Within r2SCAN+rVV10, BaAgScSe$_3$ [Cmcm, no. 63] (for T = 300 K) is found to have a frequency below which heat is carried (50%) of 37 cm-1 and a frequency below which heat is carried (90%) of 127 cm-1.
Within r²SCAN, CuInGeS$_4$ [I-4, no. 82] (for T = 600 K) is found to have a frequency below which heat is carried (50%) of 38 cm-1 and a frequency below which heat is carried (90%) of 64 cm-1.
Within r²SCAN, Na3VO3S [R3c] (at 300 K) is found to have a frequency below which heat is carried (50%) of 49 cm-1 and a frequency below which heat is carried (90%) of 188 cm-1.
Within r2SCAN+rVV10, MnSbSe4 [P2/m] (at 600 K) is found to have a frequency below which heat is carried (50%) of 51 cm-1 and a frequency below which heat is carried (90%) of 99 cm-1.
Within r²SCAN, La$_3$BiO$_7$ [Cmcm, no. 63] (for T = 300 K) is found to have a frequency below which heat is carried (50%) of 48 cm-1 and a frequency below which heat is carried (90%) of 157 cm-1.
Within r²SCAN, CuY$_2$B$_4$O$_{10}$ [P2$_1$/c] (T/K = 300) is found to have a frequency below which heat is carried (50%) of 74 cm-1 and a frequency below which heat is carried (90%) of 280 cm-1.
Within r²SCAN, tetragonal AgGaS$_2$ (for T = 300 K) is found to have a frequency below which heat is carried (50%) of 32 cm-1 and a frequency below which heat is carried (90%) of 117 cm-1.
Within r²SCAN, Ge2O3F2 [P-1] (at 300 K) is found to have a frequency below which heat is carried (50%) of 91 cm-1 and a frequency below which heat is carried (90%) of 240 cm-1.